WGe2 (tungsten germanide) in #139, (001) facet
functional: r²SCAN
remark: on (001), C next to Ge, O to Ge and W
barrier to splitting adsorbed CO2 in r2SCAN: 1.39 eV
barrier to splitting gaseous CO2 in r2SCAN: 1.322 eV
energy of CO2's fragments side by side in r2SCAN: 1.06 eV
transition-state energy for splitting CO2 in r2SCAN: 1.32 eV